Calculated properties

a-Ge38S62 | r2SCAN+rVV10 (remark: a learned potential made the glass; this method failed its lab check; its conductivities tend to be low) | Allen-Feldman thermal conductivity (600 K) 0.238 W/(m K)